Simulation summary

tetragonal Ru2Si3 (P-4c2)
functional: r2SCAN
isochoric heat capacity (50 K): 16.0 J/(mol K)
isochoric heat capacity (100 K): 49.5 J/(mol K)
isochoric heat capacity (200 K): 90.5 J/(mol K)
isochoric heat capacity (298 K): 106.5 J/(mol K)
isochoric heat capacity (600 K): 119.5 J/(mol K)
isochoric heat capacity (1000 K): 123.0 J/(mol K)

TiIr$_{2}$In (P4/mmm)
functional: PBEsol+DMFT
electronic heat capacity coefficient γ: 4.908 mJ/(mol K²)

Ti$_{3}$NbZn (C2/m)
functional: r2SCAN
energy above hull: 49 meV/atom
cohesive energy: 4.45 eV/atom
states at Fermi level: 0.91 per eV per atom
unenhanced Sommerfeld coefficient: 10.75 mJ/(mol K²)
density: 5.97 g/cm³

melt-quenched amorphous SiO$_{x}$N$_{y}$ (O:N = 87:13)
functional: r2SCAN+rVV10
remark: a learned potential made the glass
vibrational entropy at 300 K: 1.58 k_B per atom
zero-point energy: 106 meV/atom

Bi2WO4(TeO3)2 (C2/c)
functional: r2SCAN+rVV10
vibrational entropy (50 K): 39 J/(mol K)
vibrational entropy (100 K): 112 J/(mol K)
vibrational entropy (200 K): 249 J/(mol K)
vibrational entropy (298 K): 356 J/(mol K)
vibrational entropy (600 K): 584 J/(mol K)
vibrational entropy (1000 K): 766 J/(mol K)

anti-CdI2-type Ti2O (P-3m1)
functional: PET-OMAD-S (machine-learned potential)
entropy at 298.15 K: 57.00 J/(mol K)

Ba3Zn3N4 (C2)
functional: PET-MAD, harmonic, at constant volume, on a structure that the potential relaxed and DFT didn't
harmonic heat capacity at 298 K by a learned potential: 214 J/(mol K)

Sc$_{2}$RuCu$_{2}$ (I4/mmm)
functional: r2SCAN
energy above hull: 0.0 meV/atom
cohesive energy: 4.86 eV/atom
states at Fermi level: 0.41 per eV per atom
unenhanced Sommerfeld coefficient: 4.85 mJ/(mol K²)
density: 6.81 g/cm³

Ta$_{2}$Nb$_{2}$Tc (I4/mmm)
functional: r2SCAN
energy above hull: 16 meV/atom
cohesive energy: 7.26 eV/atom
states at Fermi level: 0.72 per eV per atom
unenhanced Sommerfeld coefficient: 8.45 mJ/(mol K²)
density: 12.53 g/cm³
formation energy with spin-orbit coupling: -0.255 eV/atom

La$_{2}$Pt$_{3}$ZnGa$_{4}$ (P$\bar{4}$m2)
functional: r2SCAN
energy above hull: 16 meV/atom
cohesive energy: 4.74 eV/atom
states at Fermi level: 0.59 per eV per atom
unenhanced Sommerfeld coefficient: 13.8 mJ/(mol K²)
density: 10.23 g/cm³
formation energy with spin-orbit coupling: -0.951 eV/atom

monoclinic Ba$_{2}$MgSi$_{2}$O$_{7}$
functional: r2SCAN
vibrational entropy (50 K): 20 J/(mol K)
vibrational entropy (100 K): 70 J/(mol K)
vibrational entropy (200 K): 163 J/(mol K)
vibrational entropy (298 K): 239 J/(mol K)
vibrational entropy (600 K): 408 J/(mol K)
vibrational entropy (1000 K): 551 J/(mol K)

Cu$_{2}$OsCl$_{6}$ (R$\bar{3}$)
functional: r2SCAN+rVV10
energy above hull: 49 meV/atom
cohesive energy: 3.42 eV/atom
states at Fermi level: 0.15 per eV per atom
unenhanced Sommerfeld coefficient: 3.24 mJ/(mol K²)
density: 4.72 g/cm³
formation energy with spin-orbit coupling: -0.684 eV/atom